{"compound": "cubic MgPdCuGa", "space_group": "F-43m, no. 216", "method": "DFT (PBEsol)", "unit cell volume (Z = 4) [Å³]": 228.5}